First-principles data

1. MoO$_{2}$(10-1) [P2$_{1}$/c] on a ScAl$_{3}$N$_{4}$(010) [Cm] [wurtzite (11-20)] substrate: r2SCAN+rVV10 (remark: this method failed a lab check: work of separation) W$_{sep}$ 2.11 J m⁻²
2. MgGeN$_{2}$(010) [Pna2$_{1}$] on a Bi$_{2}$MoO$_{6}$(100) [Pca2$_{1}$] substrate: r2SCAN+rVV10 W$_{sep}$ 1.98 J m⁻², shortest interatomic distance across the interface 1.82 Å, interface dipole (ID) -1.01 eV
3. Cu$_{2}$ZnSiTe$_{4}$(110) [I-42m] on a CdS(11-20) [P6$_{3}$mc] substrate: r2SCAN+rVV10 W$_{sep}$ 0.42 J m⁻², shortest interatomic distance across the interface 2.18 Å, interface dipole (ID) -0.20 eV
4. Pnma LaAsTe(100) on P-62m CaAgAs(10-10): r2SCAN+rVV10 W$_{sep}$ 1.41 J m⁻², shortest interatomic distance across the interface 2.45 Å, interface dipole (ID) -0.0239 eV
5. YSi(010) [Cmcm] on an Ir(111) [Fm-3m] substrate, lattice match 4: r2SCAN+rVV10 W$_{sep}$ 3.34 J m⁻², shortest interatomic distance across the interface 2.40 Å, ΔΦ (film relative to the substrate) -3.11 eV
6. V$_{3}$S(110) [I-42m] on a Ta(110) [Im-3m] substrate: r2SCAN+rVV10 W$_{sep}$ 4.00 J m⁻², shortest interatomic distance across the interface 2.50 Å, ΔΦ (film relative to the substrate) -1.40 eV
7. AuSn$_{4}$(001) [Ccce] on a LaBO$_{3}$(011) [Pnma] substrate: r2SCAN+rVV10 (remark: this method failed a lab check: work of separation) W$_{sep}$ 0.40 J m⁻²
8. Fm-3m Co2FeAl(100) on I-42m Ag2ZnSnS4(001): r2SCAN+rVV10 (remark: this method failed a lab check: work of separation) W$_{sep}$ 2.16 J m⁻²
9. CsGeI$_{3}$(11-20) [R3m] on a GaSb(110) [F-43m] substrate: r2SCAN+rVV10 W$_{sep}$ 0.378 J m⁻², shortest interatomic distance across the interface 2.64 Å, interface dipole (ID) -0.681 eV
10. Fm-3m KF(100) on P63/mmc BN(0001): r2SCAN+rVV10 W$_{sep}$ 0.269 J m⁻², shortest interatomic distance across the interface 3.18 Å, interface dipole (ID) 0.0122 eV
11. R-3m SrCN2(01-12) on C2/c Y2MoO6(010): r2SCAN+rVV10 W$_{sep}$ 1.15 J m⁻², shortest interatomic distance across the interface 2.29 Å, interface dipole (ID) -1.41 eV
12. Sr$_{2}$TiO$_{4}$(001) [I4/mmm] on a ZrGeTe$_{4}$(010) [Cmc2$_{1}$] substrate: r2SCAN+rVV10 W$_{sep}$ 0.302 J m⁻², shortest interatomic distance across the interface 2.84 Å, interface dipole (ID) -1.18 eV
13. LaSb(100) [Fm-3m] on a CaWO$_{4}$(001) [I4$_{1}$/a] substrate: r2SCAN+rVV10 (remark: this method failed a lab check: work of separation) W$_{sep}$ 0.62 J m⁻²
14. InN(10-10) [P6$_{3}$mc] on a SrSiO$_{3}$(11-1) [C2/c] substrate: r2SCAN+rVV10 W$_{sep}$ 0.881 J m⁻², shortest interatomic distance across the interface 2.24 Å, interface dipole (ID) 0.462 eV
15. Ccce AuSn4(110) on C2/m HgCdO2(100): r2SCAN+rVV10 (remark: this method failed a lab check: work of separation) W$_{sep}$ 1.01 J m⁻²
16. Ta(110) on Ta2O5(110) (B-type pentoxide structure): r2SCAN+rVV10 (remark: this method failed a lab check: a work of adhesion's change between two substrates) W$_{sep}$ 2.00 J m⁻², effective work of adhesion min(W$_{sep}$, 2γ_metal) 2.00 J m⁻², Young's contact angle 108 deg
17. YF$_{3}$(101) [Pnma] on a ZrSe$_{2}$(0001) [P-3m1] substrate: r2SCAN+rVV10 W$_{sep}$ 0.25 J m⁻², shortest interatomic distance across the interface 2.98 Å, interface dipole (ID) 0.25 eV
18. Pb(111)–calcium hexaboride-structured LaB$_{6}$(111) interface: r2SCAN+rVV10 W$_{sep}$ 0.77 J m⁻², effective work of adhesion min(W$_{sep}$, 2γ_metal) 0.77 J m⁻², Young's contact angle 49 deg, film–substrate separation 2.58 Å
19. P63/m Si3N4(10-10) on Fm-3m MgO(100): r2SCAN+rVV10 W$_{sep}$ 2.10 J m⁻², shortest interatomic distance across the interface 1.69 Å, interface dipole (ID) 3.91 eV
20. P63/mmc Ti2AlC(0001) on P63mc ZnO(10-10): r2SCAN+rVV10 (remark: this method failed a lab check: work of separation) W$_{sep}$ 3.59 J m⁻²
21. BaNb$_{2}$O$_{6}$(021) [C222$_{1}$] on a GaP(100) [F-43m] substrate: r2SCAN+rVV10 W$_{sep}$ 0.64 J m⁻², shortest interatomic distance across the interface 1.93 Å, interface dipole (ID) -1.92 eV
22. Fm-3m Na2O(110) on Fd-3m Si(110), fit 4: r2SCAN+rVV10 W$_{sep}$ 2.07 J m⁻², shortest interatomic distance across the interface 1.70 Å, interface dipole (ID) -4.05 eV
23. NbSe$_{2}$(0001) [P6$_{3}$/mmc] on a NbN(10-10) [P-6m2] substrate: r2SCAN+rVV10 W$_{sep}$ 0.506 J m⁻², shortest interatomic distance across the interface 3.11 Å, ΔΦ (film relative to the substrate) 0.147 eV
24. ThN(111) [Fm-3m] on a Co(0001) [P6$_{3}$/mmc] substrate: r2SCAN+rVV10 W$_{sep}$ 3.76 J m⁻², shortest interatomic distance across the interface 2.68 Å, ΔΦ (film relative to the substrate) -1.37 eV
25. Pm-3m TmAu(110) on P63/mmc Ru(0001): r2SCAN+rVV10 W$_{sep}$ 3.54 J m⁻², shortest interatomic distance across the interface 2.57 Å, ΔΦ (film relative to the substrate) -1.52 eV
26. PrPt$_{2}$(111) [Fd-3m] on a Mo$_{2}$GaC(0001) [P6$_{3}$/mmc] substrate: r2SCAN+rVV10 W$_{sep}$ 3.65 J m⁻², shortest interatomic distance across the interface 2.57 Å, ΔΦ (film relative to the substrate) -0.532 eV
27. HgCdTe$_{2}$(112) [P-4m2] [zincblende (110)] on a MoTe$_{2}$(0001) [P6$_{3}$/mmc] substrate: r2SCAN+rVV10 W$_{sep}$ 0.208 J m⁻², shortest interatomic distance across the interface 3.64 Å, interface dipole (ID) -0.00548 eV
28. MgS(100) [Fm-3m] on a HfO$_{2}$(111) [Fm-3m] substrate: r2SCAN+rVV10 W$_{sep}$ 0.58 J m⁻², shortest interatomic distance across the interface 2.02 Å, interface dipole (ID) -0.06 eV
29. Sr$_{2}$TiO$_{4}$(001) [I4/mmm] on a Ge(100) [Fd-3m] substrate, lattice match 3: r2SCAN+rVV10 W$_{sep}$ 0.892 J m⁻², shortest interatomic distance across the interface 1.84 Å, interface dipole (ID) -2.88 eV
30. Pt(110) [Fm-3m] on a VFeSb(110) [F-43m] substrate: r2SCAN+rVV10 (remark: this method failed a lab check: work of separation) W$_{sep}$ 4.15 J m⁻²
31. HfSiS(001) [P4/nmm] on a KH(100) [Fm-3m] substrate: r2SCAN+rVV10 (remark: this method failed a lab check: work of separation) W$_{sep}$ 0.240 J m⁻²
32. I4/mmm Ba3In2O6(001) on F-43m AlSb(110): r2SCAN+rVV10 W$_{sep}$ 1.08 J m⁻², shortest interatomic distance across the interface 1.76 Å, interface dipole (ID) -1.96 eV